Simulation summary

crystal & space group & system & method & result \\
\hline
ScY$_{3}$O$_{6}$(110) surface & Ia$\bar{3}$ & YO$_{2}$-terminated, with Sc$_{2}$O$_{2}$ beneath, from the bulk band edges & r²SCAN & surface EA 1.38 eV \\
ZnCu$_{4}$ & I4/m & - & r²SCAN & absorptive part of the interband relative permittivity at 3 eV 5.6; absorptive part of the interband relative permittivity at 5 eV 6.4 \\
Zn$_{3}$Cu$_{4}$Ir & Immm & - & r²SCAN & 5d-projected electron count per Ir site in the occupied bands 8.6; iridium 5d band centre (filled states only, Fermi level at zero) -2.62 eV; 3d-projected electron count per Cu site in the occupied bands 9.8; copper 3d band centre (filled states only, Fermi level at zero) -3.11 eV; 3d-projected electron count per Zn site in the occupied bands 10; zinc 3d band centre (filled states only, Fermi level at zero) -7.54 eV \\
GaAu$_{2}$BaSi & P4/nmm & - & r²SCAN & absorptive part of the interband relative permittivity at 0.5 eV 51; absorptive part of the interband relative permittivity at 0.75 eV 34; absorptive part of the interband relative permittivity at 1 eV 27; absorptive part of the interband relative permittivity at 1.25 eV 18; absorptive part of the interband relative permittivity at 1.5 eV 15; absorptive part of the interband relative permittivity at 2 eV 18 \\